DFT results

1. monoclinic Cd2Sn2AsSb3 (C2, #5), -1.5% biaxial strain in the (100) plane: r²SCAN maximum first-shell bond length around arsenic 2.655 Å, strain perpendicular to the (100) plane 1.814 %
2. orthorhombic Ca4MnN4 (Pnma, #62): r²SCAN average electron effective mass 11.00 m_e
3. monoclinic Ti4GeSb7 (Pm, #6), neutral V(Ti) center (site 3 of 4), 24-atom cell: PBEsol density of states within about 0.4 eV of the Fermi energy 0.505 states/eV per atom
4. tetragonal Sc5Au4In (P4/mmm, #123): r²SCAN worst-axis ρ0λ 14.8 ×10⁻¹⁶ Ω m²
5. tetragonal GaSnMoO6 (P42nm, #102): r2SCAN+U rms atomic displacement of gallium per Cartesian direction at 298 K 0.062 Å, rms atomic displacement of tin per Cartesian direction at 298 K 0.055 Å, rms atomic displacement of molybdenum per Cartesian direction at 298 K 0.052 Å, rms atomic displacement of oxygen per Cartesian direction at 298 K 0.070 Å
6. hexagonal CeI2F (P63/mmc, #194): r2SCAN+rVV10 n(Ce 5d) per atom summed over filled states 1.3, cerium 5d band centre (filled states only, valence band top at zero) -3.59 eV, n(Ce 4f) per atom summed over filled states 1.2, cerium 4f band centre (filled states only, valence band top at zero) -0.24 eV, n(I 5p) per atom summed over filled states 5.2, iodine 5p band centre (filled states only, valence band top at zero) -2.35 eV
7. RbGdMo2O8 (P-3m1): r²SCAN magnitude of e²qQ/h at the Gd site 309 MHz, highest pure quadrupole resonance frequency of gadolinium 155 MHz, principal component of the electric field gradient at the molybdenum site 1.06 ×10²¹ V/m², quadrupole asymmetry parameter for molybdenum 0.00, magnitude of e²qQ/h at the Mo site 0.563 MHz, highest pure quadrupole resonance frequency of molybdenum 0.169 MHz
8. tetragonal Li5AgSb2O8 (P-4, #81): r²SCAN K0 60 GPa
9. monoclinic Sr4Ta2O9 (P21/c, #14): r²SCAN energy above the convex hull 0.0 meV atom⁻¹, cohesive energy 6.52 eV/atom, calculated density 6.61 g/cc, DFT+SOC formation energy -3.274 eV/atom
10. orthorhombic Li3CuF6 (Pna21, #33): r²SCAN computed direct band gap 2.48 eV
11. monoclinic Y4SnAsTe2 (P2/m, #10): r2SCAN+rVV10 abs. cross section per particle volume (small sphere in water, 400–700 nm) 13 μm²/μm³, abs. cross section per particle volume (small sphere in water, 700–1350 nm) 6.7 μm²/μm³
12. CdZn3Se4 (Amm2), Se on Cd's site: r2SCAN+rVV10 with HSE06 band edges (remark: further charges may be stable) E(1+/2+) - E_VBM 0.22 eV, E_CBM - E(1+/2+) 1.81 eV, E(0/1+) - E_VBM 0.52 eV, E_CBM - E(0/1+) 1.51 eV, E(2-/0) - E_VBM 1.71 eV, E_CBM - E(2-/0) 0.32 eV
13. rhombohedral KNb(BO3)2 (R-3, #148): r²SCAN shear elastic modulus 36 GPa, E-modulus 89 GPa
14. triclinic PdTeI2 (P-1, #2): HSE06+SOC σ/τ (undoped, best-conducting axis, 300 K) 0.00027 ×10¹⁸ per Ω m s, σ/τ (undoped, best-conducting axis, 600 K) 0.088 ×10¹⁸ per Ω m s, σ/τ (undoped, best-conducting axis, 900 K) 0.83 ×10¹⁸ per Ω m s, undoped σ/τ along the second-best conducting axis at 300 K 0.00012 ×10¹⁸ per Ω m s, undoped σ/τ along the second-best conducting axis at 600 K 0.033 ×10¹⁸ per Ω m s, undoped σ/τ along the second-best conducting axis at 900 K 0.30 ×10¹⁸ per Ω m s
15. orthorhombic Y7Pd2Se2 (Imm2, #44): r²SCAN logarithmic volume derivative of the magnetic moment 0.46, K 64.2 GPa
16. BaPt2Zn3 (C2/m): r²SCAN 5d-projected local density of states at the Fermi level per eV per barium atom 0.51, 5d-projected local density of states at the Fermi level per eV per platinum atom 0.20, 3d-projected local density of states at the Fermi level per eV per zinc atom 0.007
17. trigonal BaMnUO6 (P312, #149): r2SCAN+U n(Ba 5p) per atom summed over filled states 5.9, barium 5p band centre (filled states only, valence band top at zero) -10.35 eV, n(Mn 3d) per atom summed over filled states 4.8, manganese 3d band centre (filled states only, valence band top at zero) -3.65 eV, n(U 6d) per atom summed over filled states 1.7, uranium 6d band centre (filled states only, valence band top at zero) -3.38 eV
18. monoclinic Ba3Pd4Sn2 (C2/m, #12): r²SCAN elastic stiffness C44 21.2 GPa, elastic stiffness C55 16.3 GPa, elastic stiffness C66 13.8 GPa, elastic stiffness C15 -6.6 GPa, elastic stiffness C25 3.0 GPa, elastic stiffness C35 8.7 GPa
19. α-aluminum oxide, C(O)–Si(Al) pair: PBE0 (remark: the host may rearrange around C_O–Si_Al(+7); C_O–Si_Al(+7) may not be converged; C_O(+6) may not be converged) pair binding energy for C(O) (q = +6) + Si(Al) (q = +1) ⇌ (C(O)-Si(Al)) (q = +7) (isolated defects minus complex) -2.01 eV
20. rhombohedral Ba2CuAg (R3m, #160): r2SCAN+rVV10 layer strain upon isolation from the bulk -0.4 %, interlayer spacing in the crystal 8.23 Å, closest interlayer contact distance 4.85 Å
21. triclinic Tl2PbCrCl6 (P-1, #2): r2SCAN+U+rVV10 E(VB) − E(VB−1) in the spin channel of the valence-band maximum 1.00 eV
22. PtGe (P213): r²SCAN calculated density 13.48 g/cc, cohesive energy 5.05 eV/atom, DOS at the Fermi level 0.263 per eV per atom
23. ZrNbPd2Si4 (Pm): PBEsol density of states within about 0.2 eV of the Fermi energy 0.395 states/eV per atom
24. orthorhombic Y5Zn2Te2 (Cmce, #64): r2SCAN+rVV10 electronic density of states N(EF) with SO coupling 0.62 per eV per atom
25. orthorhombic Y12Ag5In (Immm, #71), (211)-oriented surface: r²SCAN surface energy γ 1.13 J m-2
26. monoclinic Ca2NiTeO6 (P21/c, #14), at 300 K: r2SCAN+U third-order force as a percentage of the second-order force for classical thermal displacements 14, percent of heat-carrying phonon scattering due to four-phonon processes 8, tunnelling contribution as a percentage of thermal conductivity 8
27. tetragonal CoPd5 (P4/mmm, #123), double counting: fixed, bands: pbesol, kelvin: 600: PBEsol+DMFT at 600 K with a fixed double counting magnetic-ion contribution to the states at the poorer edge of the DMFT gap (0 if there is no gap or a wide band sets it) 0.00 %
28. Ca2AuAs (R3m): r²SCAN ΔEf -1.01 eV/atom
29. hexagonal MgCo2 (P63/mmc, #194): r²SCAN net magnetization 1.07 μB/atom
30. Rb2Ag4S3 (C2/m), Sr on Ag's site, site 4i at 0.48 0 0.87, in the growth that favours it most: r2SCAN with HSE06 band edges defect formation energy at mid-gap 1.43 eV
31. trigonal Ge2Te3 (P-31m, #162): Boltzmann equation in r2SCAN+rVV10 (remark: without scattering by electrons) κ_lat anisotropy (most conductive over least conductive direction) at T = 300 K in r2SCAN with a dispersion correction 2.55, lowest principal lattice thermal conductivity at 300 K from the phonon Boltzmann equation with r2SCAN force constants 0.93 W/mK, orientation-averaged phonon thermal conductivity at 300 K from r²SCAN Boltzmann transport calculations 1.89 W/mK
32. tetragonal Na2Li2TiSe4 (I-42m, #121): r2SCAN+SOC r2SCAN gap with SOC 2.45 eV